Simulation summary

Crystal	Space group	System	Method	Remark	Result
KCu(SO4)2	P-1, no. 2	-	DFT-r2SCAN	-	energy above the ground-state hull 35 meV atom⁻¹; cohesive energy (E_coh) 4.19 eV/atom; ρ 3.02 g/cm3
HfTi2N	Cmmm	-	DFT-r2SCAN	-	modulus of rigidity 102 GPa; modulus of elasticity 251 GPa; ν 0.23; ρ 8.07 g/cm3; K 157 GPa; A^U 0.46
Ca2BiF	P21/c	F on Bi's site	r2SCAN+rVV10 with HSE06 band edges	further charges may be stable	zero-phonon line energy E_ZPL for capture of an electron by the defect with charge +2 1.00 eV; relaxation energy E_rel (electron capture, initial charge +2) 0.38 eV; average phonon energy for electron capture in charge state +2 24 meV; lower bound on the Huang–Rhys factor S for electron capture in charge state +2 15.7; classical electron capture barrier ΔEb (initial charge +2) 0.25 eV; luminescence band maximum for radiative capture of an electron by the defect with charge +2 0.62 eV
Ba4LaNd3N4	I4mm	-	HSE12	doubtful: it includes the strain energy of another functional's geometry	energy relative to the composition-weighted average of BaLaN and BaNdN in their P4/nmm forms -202.6 meV atom⁻¹
(001)-oriented BaMgH4 surface	Cmcm, no. 63	top layer half a plane of H, then BaMgH	DFT-r2SCAN	-	surface energy σ 0.51 J m-2
Pt3Fe4	R3, no. 146	-	DFT-r2SCAN	-	volume 13.7 Å³/atom
YRu2As2	I4/mmm, no. 139	-	DFT-r2SCAN	-	Y-site Vzz -3.78 ×10²¹ V/m²; yttrium electric field gradient (EFG) asymmetry parameter 0.00; Ru-site Vzz -0.84 ×10²¹ V/m²; ruthenium electric field gradient (EFG) asymmetry parameter 0.00; magnitude of e²qQ/h at the Ru site 9.33 MHz; highest pure quadrupole resonance frequency of ruthenium 2.80 MHz
SrGeI4	C2/m, no. 12	-	r2SCAN+rVV10	-	energy above the ground-state hull 29 meV atom⁻¹; cohesive energy (E_coh) 3.07 eV/atom; ρ 4.57 g/cm3; E_form (SOC) -1.081 eV/atom
Ca3MgBr8	R-3m	-	r2SCAN+rVV10	-	layer strain upon isolation from the bulk -0.2 %; centre-to-centre layer separation in the crystal 6.27 Å; closest atomic contact between neighboring layers 3.88 Å
ordered Hf0.75Zr0.25Zn2	P3m1, no. 156	-	DFT-r2SCAN	-	modulus of rigidity 74.7 GPa; modulus of elasticity 186 GPa; ν 0.24; ρ 9.80 g/cm3; K 120 GPa; A^U 0.00
MgNi2P	Cmcm	-	DFT-r2SCAN	-	average partial charge on magnesium by Bader partitioning 1.63 e; average partial charge on nickel by Bader partitioning -0.37 e; average partial charge on phosphorus by Bader partitioning -0.88 e
ordered MgSe0.5S0.5	I-42d, no. 122	-	DFT-r2SCAN	-	selenium 4p occupation number per atom 5.4; mean energy of the filled selenium 4p states measured from the valence band edge -1.11 eV; sulfur 3p occupation number per atom 5.5; mean energy of the filled sulfur 3p states measured from the valence band edge -1.63 eV
Ca3GeN3	R-3	-	DFT-PBEsol	-	harmonic average of the effective mass of holes over crystal directions 1.391 m₀; Hill shear modulus 54.23 GPa; isotropic Young's modulus in the Voigt–Reuss–Hill (VRH) scheme 132.8 GPa; c11 159.9 GPa; c12 42.09 GPa
Y2RhGeSi	C2/m, no. 12	-	DFT-r2SCAN	-	Si-site Vzz 2.69 ×10²¹ V/m²; silicon electric field gradient (EFG) asymmetry parameter 0.98
Cu2InGaS4	I-4	-	DFT-r2SCAN	-	hole Fröhlich coupling constant 0.65; Fröhlich coupling constant αe 0.23
Cu2AuSbSe4	I-42m, no. 121	-	LAK	doubtful: it includes the strain energy of another functional's geometry	formation enthalpy -0.18 eV/atom
a-SiSrLaOxNy (Si:Sr:La = 71:19:10, O:N = 37:63)	-	-	r2SCAN+rVV10	a learned potential made the glass	specific heat capacity in the harmonic approximation at 100 K 0.194 J g⁻¹ K⁻¹; specific heat capacity in the harmonic approximation at 150 K 0.299 J g⁻¹ K⁻¹; specific heat capacity in the harmonic approximation at 200 K 0.388 J g⁻¹ K⁻¹; specific heat capacity in the harmonic approximation at 250 K 0.464 J g⁻¹ K⁻¹; specific heat capacity in the harmonic approximation at 300 K 0.526 J g⁻¹ K⁻¹; specific heat capacity in the harmonic approximation at 400 K 0.617 J g⁻¹ K⁻¹
VMo2B4	Immm, no. 71	-	DFT-r2SCAN	-	average interband ε₂ between 800 and 2500 nm 56
L12 PtAu3	-	-	PET-MAD-S 1.6 (machine-learned potential)	-	softest optical mode frequency at q = 0 (negative if unstable) 88.05 cm⁻¹
Ca2Ir2AlSi	P4mm, no. 99	-	DFT (LDA)	-	volume 19.6 Å³/atom
rhombohedral Ni3S2(10-11)/tetragonal Cu2CdSnTe4(001) interface	-	-	r2SCAN+rVV10	-	shortest film–substrate distance 2.33 Å; interface dipole potential 0.02 eV
Al2V3Mo2	R-3m, no. 166	-	DFT-PBEsol	without LO-TO splitting	top zone-centre optical mode 379 cm⁻¹
RuPt3	P4/mmm, no. 123	-	DFT-r2SCAN	-	formation enthalpy -0.02 eV/atom
(10-11)-oriented RbLuS2 surface	R-3m, no. 166	top layer half a plane of Rb, then S, from the bulk band edges	DFT-HSE06	-	surface ionization energy 4.69 eV